Computed values

Within r2SCAN, SrLaTiO4 (C2/m, no. 12) is found to have a cell volume V of 387.5 Å³ and a number of formula units Z of 4.

Within PBEsol, Ni2NH (P-4m2, no. 115) is found to have a volume of the conventional unit cell (Z = 1) of 32.23 Å³.